First-principles data

Task: estimate the DFT (r2SCAN) result for Hf3Ni2Si3Ge [Cm].
Answer: Si–neighbour distance averaged over the 3 closest atoms 2.309 Å and Ge–neighbour distance averaged over the 3 closest atoms 2.368 Å